orthorhombic PtSi (Pnma) by DFT-LDA → magnetic moment 0.00 μB per formula unit
MgCdCu2O4 (Pm) by HSE (remark: another spin order may be lower) → magnetic moment 2.0 μB per formula unit
Y2Ni2Sn intermetallic (Immm, orthorhombic) by r2SCAN+rVV10 → magnetic moment 0.00 μB per formula unit
Y5Au2Bi intermetallic (I4/mcm, tetragonal) by r2SCAN+rVV10 → magnetic moment 0.00 μB per formula unit
Ir3Co intermetallic (I4/mmm, tetragonal) by GGA-PBEsol → magnetic moment 1.22 μB per formula unit
MnNbWO6 (manganese niobium tungsten oxide) (P42nm, tetragonal) by GGA-PBE → magnetic moment 0.00 μB per formula unit
Rb2LiHgF6 (rubidium lithium mercury fluoride) (Fm-3m, cubic) by r²SCAN → magnetic moment 1.0 μB per formula unit
TaNb2Co3Ge2Si (Amm2, orthorhombic) by revPBE (remark: another spin order may be lower) → magnetic moment 1.34 μB per formula unit
AlCrZr12N16 (aluminum chromium zirconium nitride) (P4/mmm, tetragonal) by r²SCAN (remark: the magnetic order is undecided) → magnetic moment 2.75 μB per formula unit
Hf2CoCu intermetallic (P4/mmm, tetragonal) by r²SCAN → magnetic moment 0.45 μB per formula unit
YbAu4 intermetallic (I4/m, tetragonal) by r²SCAN → magnetic moment 0.00 μB per formula unit
CsKV2Cl6 (cesium potassium vanadium chloride) (Pmmn, orthorhombic) by r2SCAN+rVV10 → magnetic moment 0.00 μB per formula unit
LiHg2AlCl6 (P1) by r2SCAN+rVV10 → magnetic moment 0.00 μB per formula unit
Th2N3H (P3m1, trigonal) by HSE → magnetic moment 0.00 μB per formula unit
Hf2Nb2C3 (hafnium niobium carbide) (R-3m, rhombohedral) by GGA-PBEsol → magnetic moment 0.00 μB per formula unit
BaPtTe2 (barium platinum telluride) (Cmcm, orthorhombic) by optB86b-vdW → magnetic moment 0.00 μB per formula unit